Simulation summary

Crystal; Symmetry; Case; Functional; Result
Ba2Nb2O7; C2/m; electrons; HSE06 + SOC; "highest power factor normalised by the relaxation time at 300 K 7.7 ×10¹⁰ W/(m K² s); highest power factor normalised by the relaxation time at 600 K 17 ×10¹⁰ W/(m K² s); highest power factor normalised by the relaxation time at 900 K 23 ×10¹⁰ W/(m K² s)"
Ba3MgTa2O9; P-3m1; -; r2SCANh; "clamped-ion dielectric permittivity ε(∞) 4.09; lowest optical phonon frequency at Γ 101 cm⁻¹; max. Gamma-point phonon frequency (incl. LO/TO splitting) 827 cm⁻¹"